First-principles data

InLi5S4 (space group Pmmn) | r2SCAN+rVV10 | conventional cell volume 379.6 Å³ | number of atoms in the cell 20
PbAuHo (space group F-43m) | DFT (r2SCAN) | conventional cell volume 308.6 Å³ | number of atoms in the cell 12
Ag2TaNbO6 (space group R3) | DFT (PBEsol) | unit cell volume (hexagonal axes) 359.1 Å³ | number of atoms in the cell 30
In2NaF7 (space group C2) | DFT (r2SCAN) | unit cell volume 489.6 Å³ | number of atoms in the cell 40